NbWMo$_2$ (P4/mmm, tetragonal) was studied in r2SCAN meta-GGA, where its lowest optical phonon at the zone centre (negative if imaginary) equals 148.7 cm⁻¹, its mean linear thermal expansion coefficient at 300 K equals 4.880 10⁻⁶/K, its thermal expansion coefficient across the c axis at 300 K equals 4.804 10⁻⁶/K, its thermal expansion coefficient along the c axis at 300 K equals 5.030 10⁻⁶/K, its mean Grüneisen parameter at 300 K equals 1.587 and its heat capacity at constant pressure at 300 K equals 94.72 J/(mol K). Rb$_2$KMgF$_6$ (I4/m, tetragonal) was studied in r2SCAN meta-GGA, where its energy above hull equals 83 meV/atom, its cohesive energy equals 3.83 eV/atom, its states at Fermi level equals 1.27 per eV per atom, its unenhanced Sommerfeld coefficient equals 29.9 mJ/(mol K²) and its density equals 3.30 g/cm³. Within PBEsol+DMFT, LaRhNP (P4/nmm) is found to have an electronic heat capacity coefficient γ of 4.352 mJ/(mol K²). garnet-type Mn$_3$Al$_2$Ge$_3$O$_{12}$ was studied in harmonic phonons (r²SCAN+U, with PBEsol+U's Born charges), where its vibrational entropy at 298 K by r2SCAN+U equals 352 J/(mol K), its harmonic heat capacity at 298 K by r2SCAN+U equals 362 J/(mol K), its lowest phonon among the waves that double the cell (negative if imaginary) by r2SCAN+U equals 89 cm⁻¹, its ratio of the lowest phonon gap's upper edge to its lower (1 if there is no gap) by r2SCAN+U equals 1.14, its highest phonon at Γ without the LO shift by r2SCAN+U equals 873 cm⁻¹ and its most imaginary phonon (negative, or 0 if there is none) by r2SCAN+U equals 0 cm⁻¹. Zr$_4$C$_2$SbSe (P$\bar{6}$m2, hexagonal) was studied in r2SCAN meta-GGA, where its energy above hull equals 8 meV/atom, its cohesive energy equals 6.53 eV/atom, its states at Fermi level equals 0.37 per eV per atom, its unenhanced Sommerfeld coefficient equals 7.04 mJ/(mol K²), its density equals 7.08 g/cm³ and its formation energy with spin-orbit coupling equals -1.146 eV/atom. SrCu$_2$P$_2$ (I4/mmm, tetragonal) was studied in r2SCAN meta-GGA, where its energy above hull equals 23 meV/atom, its cohesive energy equals 3.91 eV/atom, its states at Fermi level equals 0.21 per eV per atom, its unenhanced Sommerfeld coefficient equals 2.45 mJ/(mol K²) and its density equals 5.53 g/cm³. Within PBEsol+DMFT, Mn2W (I4/mmm) is found to have an electronic heat capacity coefficient γ of 91.17 mJ/(mol K²). YGa$_2$Al$_2$ (I4/mmm, tetragonal) was studied in r2SCAN meta-GGA, where its energy above hull equals 27 meV/atom, its cohesive energy equals 3.83 eV/atom, its states at Fermi level equals 0.41 per eV per atom, its unenhanced Sommerfeld coefficient equals 4.90 mJ/(mol K²) and its density equals 4.98 g/cm³. FeIr$_2$Co (Pmmn, orthorhombic) ((001)-plane biaxial strain: +1%) was studied in PBEsol+DMFT, where its electronic heat capacity coefficient γ equals 38.200 mJ/(mol K²). Within r2SCAN meta-GGA, Nb3Ni2Pt3 (Immm) is found to have an energy above hull of 80 meV/atom, a cohesive energy of 6.22 eV/atom, a states at Fermi level of 0.86 per eV per atom, an unenhanced Sommerfeld coefficient of 16.24 mJ/(mol K²), a density of 13.75 g/cm³ and a formation energy with spin-orbit coupling of -0.506 eV/atom. Within PBEsol+DMFT, the (11-20) surface of CoPt2Ni3 (P3m1) (3.9 Å film) is found to have an electronic heat capacity coefficient γ of 151.08 mJ/(mol K²). Nb$_{12}$Sn$_3$Bi (Pmmm, orthorhombic) was studied in r2SCAN meta-GGA, where its energy above hull equals 0.0 meV/atom, its cohesive energy equals 5.76 eV/atom, its states at Fermi level equals 1.31 per eV per atom, its unenhanced Sommerfeld coefficient equals 49.3 mJ/(mol K²), its density equals 9.28 g/cm³ and its formation energy with spin-orbit coupling equals -0.174 eV/atom. Within r2SCAN meta-GGA, Ni$_2$CuIn (P4/mmm, tetragonal) is found to have a lowest optical phonon at the zone centre (negative if imaginary) of 129.0 cm⁻¹, a mean linear thermal expansion coefficient at 300 K of 13.37 10⁻⁶/K, a mean Grüneisen parameter at 300 K of 2.121, a heat capacity at constant pressure at 300 K of 97.80 J/(mol K) and an entropy at 298.15 K of 133.28 J/(mol K). Ni2RuRh5 (I4/mmm) was studied in r2SCAN meta-GGA, where its energy above hull equals 60 meV/atom, its cohesive energy equals 5.29 eV/atom, its states at Fermi level equals 0.86 per eV per atom, its unenhanced Sommerfeld coefficient equals 16.24 mJ/(mol K²) and its density equals 11.56 g/cm³. Within r2SCAN meta-GGA, YMnSe3 (Pnma) is found to have an energy above hull of 91 meV/atom, a cohesive energy of 4.39 eV/atom, a states at Fermi level of 0.26 per eV per atom, an unenhanced Sommerfeld coefficient of 3.05 mJ/(mol K²) and a density of 5.88 g/cm³. Within r2SCAN meta-GGA, Fe$_4$Co$_3$ (Cm, monoclinic) is found to have an energy above hull of 61 meV/atom, a cohesive energy of 4.83 eV/atom, a states at Fermi level of 0.41 per eV per atom, an unenhanced Sommerfeld coefficient of 6.86 mJ/(mol K²) and a density of 8.31 g/cm³. Within r2SCAN meta-GGA, Ca$_2$Ni$_3$RhSn$_4$ (P$\bar{4}$m2, tetragonal) is found to have an energy above hull of 37 meV/atom, a cohesive energy of 4.12 eV/atom, a states at Fermi level of 0.48 per eV per atom, an unenhanced Sommerfeld coefficient of 11.4 mJ/(mol K²), a density of 6.93 g/cm³ and a formation energy with spin-orbit coupling of -0.456 eV/atom. Within PBEsol+DMFT, Ni3Cu (R-3m) is found to have an electronic heat capacity coefficient γ of 71.88 mJ/(mol K²). Within r2SCAN meta-GGA, La$_2$AuZn$_4$Al$_3$ (P$\bar{4}$m2, tetragonal) is found to have an energy above hull of 63 meV/atom, a cohesive energy of 3.29 eV/atom, a states at Fermi level of 0.37 per eV per atom, an unenhanced Sommerfeld coefficient of 8.7 mJ/(mol K²), a density of 6.75 g/cm³ and a formation energy with spin-orbit coupling of -0.503 eV/atom. Cu9SbAs2S12 (I-42m) was studied in r2SCAN meta-GGA, where its isochoric heat capacity (50 K) equals 168 J/(mol K), its isochoric heat capacity (100 K) equals 336 J/(mol K), its isochoric heat capacity (200 K) equals 499 J/(mol K), its isochoric heat capacity (298 K) equals 550 J/(mol K), its isochoric heat capacity (600 K) equals 586 J/(mol K) and its isochoric heat capacity (1000 K) equals 593 J/(mol K). Within r²SCAN+rVV10, α-SnS (Pnma) is found to have an isochoric heat capacity (50 K) of 19.0 J/(mol K), an isochoric heat capacity (100 K) of 33.8 J/(mol K), an isochoric heat capacity (200 K) of 44.4 J/(mol K), an isochoric heat capacity (298 K) of 47.2 J/(mol K), an isochoric heat capacity (600 K) of 49.2 J/(mol K) and an isochoric heat capacity (1000 K) of 49.6 J/(mol K). When SnS (Pnma) is measured, the heat capacity is 49.3 J/(mol K) (298 K). Y$_2$Fe$_2$CP$_2$ (C2/m, monoclinic) was studied in r2SCAN meta-GGA, where its energy above hull equals 176 meV/atom, its cohesive energy equals 5.46 eV/atom, its states at Fermi level equals 0.49 per eV per atom, its unenhanced Sommerfeld coefficient equals 8.12 mJ/(mol K²) and its density equals 5.62 g/cm³. MoSn$_2$Se$_3$Te$_3$ (P3m1, trigonal) was studied in PBEsol+DMFT, where its electronic heat capacity coefficient γ equals 7.848 mJ/(mol K²). Within r²SCAN+rVV10, La$_6$Ge$_2$PN (P2$_1$/c, monoclinic) is found to have an energy above hull of 42 meV/atom, a cohesive energy of 5.29 eV/atom, a states at Fermi level of 0.47 per eV per atom, an unenhanced Sommerfeld coefficient of 11.0 mJ/(mol K²) and a density of 6.07 g/cm³.